## BaLaScZrO6 (space group R3)
HSE06 results
net magnetic moment: 0.00 μB/formula unit

## Hf2Mo2C3 (space group C2/m)
r2SCAN results
magnetic moment: 0.00 μB per formula unit

## Ag₈Zn₄In (space group C2/m)
r2SCAN results
total magnetic moment: 0.00 μB/formula unit

## BaSrCa₂Si₂O₈ (space group P3̄)
r2SCAN results
magnetic moment: 0.00 μB per formula unit